manganese bismuth [P63/mmc] was studied in PBEsol, where its unit cell volume equals 87.01 Å³ and its number of formula units Z equals 2.

Within EAM (force field), Pd5PtAl2 [I4/mmm] is found to have a unit cell volume of 239.4 Å³ and a number of atoms in the cell of 16.

RhZn2Ga [P21/m] was studied in PET-MAD-S 1.6 (machine-learned potential), where its unit cell volume (8 atoms) equals 111.7 Å³.

yttrium pentaphosphide [P21/m] was studied in r2SCAN, where its unit cell volume (Z = 2) equals 245.5 Å³ and its volume per atom equals 20.46 Å³.

Within optB88-vdW, arsenic nitride [C2/m] (remark: doubtful: it relaxed to a cell whose proportions differ from the given one's by over 8%) is found to have a unit cell volume (Z = 4) of 179.9 Å³.

lanthanum copper oxyselenide [P4/nmm] was studied in MS0, where its unit cell volume (8 atoms) equals 143.4 Å³.

Ce3ZrO8 [P4/mmm] was studied in HSE06, where its unit cell volume equals 150.1 Å³ and its number of formula units Z equals 1.

YNi4In [F-43m] was studied in r2SCAN, where its unit cell volume equals 341.3 Å³ and its number of formula units Z equals 4.